compound; functional; volume of the unit cell [Å³]; number of formula units Z
B20 AlPt; DFT (r2SCAN); 116.0; 4